Simulation summary

formula, symmetry, system, functional, remark, formation energy per atom [eV per atom]
SrCuO₂, "Cmcm, No. 63", -, r2SCAN meta-GGA, -, -1.95
Pd₄TeS, "P-6m2, No. 187", "m/n superlattice, m = 1, n = 1", PET-MAD-S 1.6 (machine-learned potential), -, -0.15
Cs₂ZnSn₃Se₈, "P2₁2₁2₁, No. 19", -, AM05, it relaxed far from the starting structure, -0.67
V3N2, R-3c, -, r2SCAN meta-GGA, -, -1.15
FeCo₅Ga₄, "P4/mmm, No. 123", -, r2SCAN meta-GGA, -, -0.20
Rh₄Sb₄SeS₃, "R3, No. 146", -, GGA-PBEsol, -, -0.63
Sr₂Ga₃Si₄, "C2/m, No. 12", -, r2SCAN meta-GGA, -, -0.34
La3Co3Bi, P21/m, -, r2SCAN meta-GGA, -, -0.31